Formula & Space group & Theory & Result \\
\hline
Fe$_{2}$Mn$_{6}$O$_{18}$W$_{3}$ & P1 & r2SCAN+U & cell volume V (29 atoms) 334.1 Å³ \\
Gd$_{2}$IrTe & Pnma & r2SCAN+rVV10 & unit cell volume 414.7 Å³; number of atoms in the cell 16 \\
Au$_{5}$Sn$_{2}$ & C2/m & r²SCAN & unit-cell volume (14 atoms) 295.0 Å³ \\
Br$_{6}$ClCsMo$_{2}$ & I4$_{1}$/amd & r2SCAN+U+rVV10 & unit cell volume (Z = 4) 1192 Å³; volume per atom 29.79 Å³ \\